Simulation summary

Crystal & Space group & System & Method & Result \\
\hline
monoclinic TaMoIr$_{4}$Co$_{2}$ & #6 & (1,1) superlattice & r²SCAN & average bond length from Mo to its 12 closest atoms 2.694 angstrom; average bond length from Ta to its 12 closest atoms 2.706 angstrom \\
monoclinic Mo$_{2}$W$_{2}$Ir$_{2}$PtAg & #6 & (2,2) superlattice & r²SCAN & average bond length from Mo to its 12 closest atoms 2.780 angstrom; average bond length from W to its 12 closest atoms 2.780 angstrom \\